MnSn3Se4 (Cmmm) was studied in r2SCAN+rVV10, where its volume of the conventional unit cell (16 atoms) equals 401.0 Å³.

orthorhombic BaMgF$_4$ (barium magnesium fluoride) (Cmc2$_1$) was studied in PET-MAD-S 1.6 (machine-learned potential), where its volume of the conventional unit cell (Z = 4) equals 345.8 Å³.